Task: estimate the r²SCAN result for Ac6CmO12 [R-3].
Answer: total magnetic moment 4 μB per formula unit and saturation magnetization 0.13 T